First-principles data

Ru$_5$CuAl$_6$ [Immm, orthorhombic] was studied in DFT-r2SCAN, where its formation energy relative to the convex hull equals 0.0 meV/atom, its cohesive energy equals 5.45 eV/atom, its electronic density of states at the Fermi level N(E$_F$) equals 0.40 per eV per atom, its bare linear specific-heat coefficient γ$_b$ equals 11.3 mJ/(mol K²) and its crystal density equals 7.66 g cm⁻³.
Zr$_2$Co$_3$Zn [R-3m, rhombohedral] was studied in DFT-r2SCAN, where its formation energy relative to the convex hull equals 62 meV/atom, its cohesive energy equals 4.72 eV/atom, its electronic density of states at the Fermi level N(E$_F$) equals 1.00 per eV per atom, its bare linear specific-heat coefficient γ$_b$ equals 14.10 mJ/(mol K²) and its crystal density equals 7.98 g cm⁻³.
MgIr$_6$P$_4$ [P-6m2, hexagonal] was studied in DFT-r2SCAN, where its formation energy relative to the convex hull equals 113 meV/atom, its cohesive energy equals 5.75 eV/atom, its electronic density of states at the Fermi level N(E$_F$) equals 0.43 per eV per atom, its bare linear specific-heat coefficient γ$_b$ equals 11.2 mJ/(mol K²), its crystal density equals 13.93 g cm⁻³ and its formation energy per atom including spin-orbit coupling equals -0.443 eV/atom.
NbVAu [Cm] was studied in DFT-r2SCAN, where its formation energy relative to the convex hull equals 72 meV/atom, its cohesive energy equals 4.93 eV/atom, its electronic density of states at the Fermi level N(E$_F$) equals 0.72 per eV per atom, its bare linear specific-heat coefficient γ$_b$ equals 5.10 mJ/(mol K²), its crystal density equals 11.58 g cm⁻³ and its formation energy per atom including spin-orbit coupling equals -0.123 eV/atom.
Within DFT-r2SCAN, FePt$_2$ [I4$_1$/amd, tetragonal] is found to have a formation energy relative to the convex hull of 4 meV/atom, a cohesive energy of 5.65 eV/atom, an electronic density of states at the Fermi level N(E$_F$) of 0.65 per eV per atom, a bare linear specific-heat coefficient γ$_b$ of 4.59 mJ/(mol K²), a crystal density of 17.09 g cm⁻³ and a formation energy per atom including spin-orbit coupling of -0.289 eV/atom.
V3Rh2 [I4/mmm] was studied in DFT-r2SCAN, where its formation energy relative to the convex hull equals 110 meV/atom, its cohesive energy equals 5.28 eV/atom, its electronic density of states at the Fermi level N(E$_F$) equals 1.11 per eV per atom, its bare linear specific-heat coefficient γ$_b$ equals 13.10 mJ/(mol K²) and its crystal density equals 8.82 g cm⁻³.
FeTa$_2$Se$_6$ [C2/m, monoclinic] was studied in r2SCAN+rVV10, where its formation energy relative to the convex hull equals 30 meV/atom, its cohesive energy equals 4.92 eV/atom, its electronic density of states at the Fermi level N(E$_F$) equals 0.17 per eV per atom, its bare linear specific-heat coefficient γ$_b$ equals 3.60 mJ/(mol K²), its crystal density equals 7.47 g cm⁻³ and its formation energy per atom including spin-orbit coupling equals -0.711 eV/atom.
TbRhSn [P-62m, hexagonal] was studied in DFT-r2SCAN (remark: 4f levels left out), where its formation energy relative to the convex hull equals 0.0 meV/atom, its electronic density of states at the Fermi level N(E$_F$) equals 0.67 per eV per atom, its bare linear specific-heat coefficient γ$_b$ equals 4.74 mJ/(mol K²), its crystal density equals 10.04 g cm⁻³ and its formation energy per atom including spin-orbit coupling equals -0.968 eV/atom.
Within DFT-r2SCAN, Y3TaPt12 [P4/mmm] is found to have a formation energy relative to the convex hull of 2 meV/atom, a cohesive energy of 6.53 eV/atom, an electronic density of states at the Fermi level N(E$_F$) of 0.43 per eV per atom, a bare linear specific-heat coefficient γ$_b$ of 16.2 mJ/(mol K²), a crystal density of 17.24 g cm⁻³ and a formation energy per atom including spin-orbit coupling of -0.960 eV/atom.
Within DFT-r2SCAN, Mg2Au2Al3 [C2/m] is found to have a formation energy relative to the convex hull of 53 meV/atom, a cohesive energy of 3.40 eV/atom, an electronic density of states at the Fermi level N(E$_F$) of 0.29 per eV per atom, a bare linear specific-heat coefficient γ$_b$ of 4.76 mJ/(mol K²), a crystal density of 6.86 g cm⁻³ and a formation energy per atom including spin-orbit coupling of -0.424 eV/atom.
Pt$_3$Sn$_4$ [C2/m, monoclinic] was studied in DFT-r2SCAN, where its formation energy relative to the convex hull equals 69 meV/atom, its cohesive energy equals 4.77 eV/atom, its electronic density of states at the Fermi level N(E$_F$) equals 0.30 per eV per atom, its bare linear specific-heat coefficient γ$_b$ equals 4.97 mJ/(mol K²), its crystal density equals 12.02 g cm⁻³ and its formation energy per atom including spin-orbit coupling equals -0.438 eV/atom.
V4Cr2C3As3 [C2/c] was studied in DFT-r2SCAN, where its formation energy relative to the convex hull equals 117 meV/atom, its cohesive energy equals 5.19 eV/atom, its electronic density of states at the Fermi level N(E$_F$) equals 0.52 per eV per atom, its bare linear specific-heat coefficient γ$_b$ equals 14.6 mJ/(mol K²) and its crystal density equals 6.70 g cm⁻³.
Within DFT-r2SCAN, Hf$_4$Zr$_3$N$_8$ [C2/m, monoclinic] is found to have a formation energy relative to the convex hull of 32 meV/atom, a cohesive energy of 7.28 eV/atom, an electronic density of states at the Fermi level N(E$_F$) of 0.21 per eV per atom, a bare linear specific-heat coefficient γ$_b$ of 7.2 mJ/(mol K²), a crystal density of 9.83 g cm⁻³ and a formation energy per atom including spin-orbit coupling of -1.886 eV/atom.
Within DFT-r2SCAN, Sc$_3$AgAl [Cmcm, orthorhombic] is found to have a formation energy relative to the convex hull of 48 meV/atom, a cohesive energy of 3.99 eV/atom, an electronic density of states at the Fermi level N(E$_F$) of 0.69 per eV per atom, a bare linear specific-heat coefficient γ$_b$ of 8.10 mJ/(mol K²) and a crystal density of 4.27 g cm⁻³.
RhAuZn$_2$ [P4/mmm, tetragonal] was studied in DFT-r2SCAN, where its formation energy relative to the convex hull equals 0.0 meV/atom, its cohesive energy equals 3.36 eV/atom, its electronic density of states at the Fermi level N(E$_F$) equals 0.17 per eV per atom, its bare linear specific-heat coefficient γ$_b$ equals 1.64 mJ/(mol K²), its crystal density equals 12.49 g cm⁻³ and its formation energy per atom including spin-orbit coupling equals -0.415 eV/atom.
Within DFT-r2SCAN, Y$_3$Ir$_8$B$_6$ [Fmmm, orthorhombic] is found to have a formation energy relative to the convex hull of 0.0 meV/atom, a cohesive energy of 7.08 eV/atom, an electronic density of states at the Fermi level N(E$_F$) of 0.16 per eV per atom, a bare linear specific-heat coefficient γ$_b$ of 6.5 mJ/(mol K²), a crystal density of 13.46 g cm⁻³ and a formation energy per atom including spin-orbit coupling of -0.795 eV/atom.
Within DFT-r2SCAN, BiTi$_4$N$_2$S [P-6m2, hexagonal] is found to have a formation energy relative to the convex hull of 107 meV/atom, a cohesive energy of 5.56 eV/atom, an electronic density of states at the Fermi level N(E$_F$) of 0.46 per eV per atom, a bare linear specific-heat coefficient γ$_b$ of 8.72 mJ/(mol K²), a crystal density of 6.96 g cm⁻³ and a formation energy per atom including spin-orbit coupling of -1.351 eV/atom.
Ca$_3$Zn$_7$Ga$_4$ [C2/m, monoclinic] was studied in DFT-r2SCAN, where its formation energy relative to the convex hull equals 30 meV/atom, its cohesive energy equals 2.35 eV/atom, its electronic density of states at the Fermi level N(E$_F$) equals 0.31 per eV per atom, its bare linear specific-heat coefficient γ$_b$ equals 10.2 mJ/(mol K²) and its crystal density equals 5.54 g cm⁻³.
V$_4$SiC$_2$ [Cmcm, orthorhombic] was studied in DFT-r2SCAN, where its formation energy relative to the convex hull equals 54 meV/atom, its cohesive energy equals 6.12 eV/atom, its electronic density of states at the Fermi level N(E$_F$) equals 0.53 per eV per atom, its bare linear specific-heat coefficient γ$_b$ equals 8.75 mJ/(mol K²) and its crystal density equals 5.59 g cm⁻³.
Mg$_7$Zn$_2$In$_2$ [C2/m, monoclinic] was studied in DFT-r2SCAN, where its formation energy relative to the convex hull equals 76 meV/atom, its cohesive energy equals 1.84 eV/atom, its electronic density of states at the Fermi level N(E$_F$) equals 0.36 per eV per atom, its bare linear specific-heat coefficient γ$_b$ equals 9.3 mJ/(mol K²) and its crystal density equals 3.78 g cm⁻³.
Within r2SCAN+rVV10, Nb$_2$CTeSe [P3m1, trigonal] is found to have a formation energy relative to the convex hull of 0.0 meV/atom, a cohesive energy of 6.07 eV/atom, an electronic density of states at the Fermi level N(E$_F$) of 0.19 per eV per atom, a bare linear specific-heat coefficient γ$_b$ of 2.20 mJ/(mol K²), a crystal density of 7.26 g cm⁻³ and a formation energy per atom including spin-orbit coupling of -0.776 eV/atom.
Sc$_6$Si$_2$PSe$_3$ [C2/m, monoclinic] was studied in DFT-r2SCAN, where its formation energy relative to the convex hull equals 30 meV/atom, its cohesive energy equals 5.21 eV/atom, its electronic density of states at the Fermi level N(E$_F$) equals 0.21 per eV per atom, its bare linear specific-heat coefficient γ$_b$ equals 5.9 mJ/(mol K²) and its crystal density equals 4.05 g cm⁻³.
Within DFT-r2SCAN, AuSn$_2$As [R-3m, rhombohedral] is found to have a formation energy relative to the convex hull of 21 meV/atom, a cohesive energy of 3.29 eV/atom, an electronic density of states at the Fermi level N(E$_F$) of 0.30 per eV per atom, a bare linear specific-heat coefficient γ$_b$ of 2.80 mJ/(mol K²), a crystal density of 9.04 g cm⁻³ and a formation energy per atom including spin-orbit coupling of -0.078 eV/atom.
Within DFT-r2SCAN, YRhGa$_3$Ge [I4mm, tetragonal] is found to have a formation energy relative to the convex hull of 56 meV/atom, a cohesive energy of 4.31 eV/atom, an electronic density of states at the Fermi level N(E$_F$) of 0.25 per eV per atom, a bare linear specific-heat coefficient γ$_b$ of 3.54 mJ/(mol K²) and a crystal density of 7.14 g cm⁻³.
GdMgAu [P-62m, hexagonal] was studied in DFT-r2SCAN, where its formation energy relative to the convex hull equals 0.0 meV/atom, its cohesive energy equals 3.74 eV/atom, its electronic density of states at the Fermi level N(E$_F$) equals 0.69 per eV per atom, its bare linear specific-heat coefficient γ$_b$ equals 4.83 mJ/(mol K²), its crystal density equals 9.08 g cm⁻³ and its formation energy per atom including spin-orbit coupling equals -0.723 eV/atom.
La3Co2Si2N3 [I4/mmm] was studied in DFT-r2SCAN, where its formation energy relative to the convex hull equals 0.0 meV/atom, its cohesive energy equals 5.70 eV/atom, its electronic density of states at the Fermi level N(E$_F$) equals 0.35 per eV per atom, its bare linear specific-heat coefficient γ$_b$ equals 8.2 mJ/(mol K²) and its crystal density equals 6.65 g cm⁻³.
Sc2CO [R-3m] was studied in DFT-r2SCAN, where its formation energy relative to the convex hull equals 20 meV/atom, its cohesive energy equals 6.75 eV/atom, its electronic density of states at the Fermi level N(E$_F$) equals 0.02 per eV per atom, its bare linear specific-heat coefficient γ$_b$ equals 0.20 mJ/(mol K²) and its crystal density equals 4.09 g cm⁻³.
Within DFT-r2SCAN, Lu$_7$Pd$_2$Te$_2$ [Imm2, orthorhombic] is found to have a formation energy relative to the convex hull of 0.0 meV/atom, a cohesive energy of 4.79 eV/atom, an electronic density of states at the Fermi level N(E$_F$) of 0.77 per eV per atom, a bare linear specific-heat coefficient γ$_b$ of 19.8 mJ/(mol K²), a crystal density of 10.05 g cm⁻³ and a formation energy per atom including spin-orbit coupling of -0.877 eV/atom.
Within DFT-r2SCAN, La$_3$Ni$_3$Ga$_2$ [Cmcm, orthorhombic] is found to have a formation energy relative to the convex hull of 62 meV/atom, a cohesive energy of 4.39 eV/atom, an electronic density of states at the Fermi level N(E$_F$) of 0.74 per eV per atom, a bare linear specific-heat coefficient γ$_b$ of 14.00 mJ/(mol K²) and a crystal density of 7.36 g cm⁻³.
Within DFT-r2SCAN, RhPt [Pmmn, orthorhombic] is found to have a formation energy relative to the convex hull of 11 meV/atom, a cohesive energy of 5.58 eV/atom, an electronic density of states at the Fermi level N(E$_F$) of 1.60 per eV per atom, a bare linear specific-heat coefficient γ$_b$ of 7.52 mJ/(mol K²), a crystal density of 17.05 g cm⁻³ and a formation energy per atom including spin-orbit coupling of -0.021 eV/atom.
Within DFT-r2SCAN, Sc$_2$FeGe$_2$ [C2/m, monoclinic] is found to have a formation energy relative to the convex hull of 38 meV/atom, a cohesive energy of 4.77 eV/atom, an electronic density of states at the Fermi level N(E$_F$) of 0.39 per eV per atom, a bare linear specific-heat coefficient γ$_b$ of 4.65 mJ/(mol K²) and a crystal density of 5.53 g cm⁻³.
Zr2Ta4Sn3C3 [C2/c] was studied in DFT-r2SCAN, where its formation energy relative to the convex hull equals 83 meV/atom, its cohesive energy equals 6.88 eV/atom, its electronic density of states at the Fermi level N(E$_F$) equals 0.51 per eV per atom, its bare linear specific-heat coefficient γ$_b$ equals 14.4 mJ/(mol K²), its crystal density equals 11.01 g cm⁻³ and its formation energy per atom including spin-orbit coupling equals -0.560 eV/atom.